Computed values

DFT-r2SCAN predicts that alpha-Sr₂CuB₂O₆ has a heat capacity at 50 K and constant volume of 34 J/(mol K), a heat capacity at 100 K and constant volume of 89 J/(mol K), a heat capacity at 200 K and constant volume of 152 J/(mol K), a heat capacity at 298 K and constant volume of 187 J/(mol K), a heat capacity at 600 K and constant volume of 239 J/(mol K) and a heat capacity at 1000 K and constant volume of 260 J/(mol K).
DFT-r2SCAN gives Mg₂C₃ [C2/m] a heat capacity at 50 K and constant volume of 5.0 J/(mol K), a heat capacity at 100 K and constant volume of 28.0 J/(mol K), a heat capacity at 200 K and constant volume of 66.5 J/(mol K), a heat capacity at 298 K and constant volume of 85.5 J/(mol K), a heat capacity at 600 K and constant volume of 107.5 J/(mol K) and a heat capacity at 1000 K and constant volume of 117.0 J/(mol K).
DFT-r2SCAN predicts that CdCu₂SiTe₂S₂ [C2] has a heat capacity at 50 K and constant volume of 70.4 J/(mol K), a heat capacity at 100 K and constant volume of 124.8 J/(mol K), a heat capacity at 200 K and constant volume of 169.6 J/(mol K), a heat capacity at 298 K and constant volume of 184.0 J/(mol K), a heat capacity at 600 K and constant volume of 195.2 J/(mol K) and a heat capacity at 1000 K and constant volume of 198.4 J/(mol K).
r²SCAN+U+rVV10 predicts that CdI2-type TiCl₂ has a heat capacity at 50 K and constant volume of 16.8 J/(mol K), a heat capacity at 100 K and constant volume of 41.7 J/(mol K), a heat capacity at 200 K and constant volume of 63.0 J/(mol K), a heat capacity at 298 K and constant volume of 69.0 J/(mol K), a heat capacity at 600 K and constant volume of 73.2 J/(mol K) and a heat capacity at 1000 K and constant volume of 74.4 J/(mol K). Experiment gives it a heat capacity of 69.8 J/(mol K) (298 K).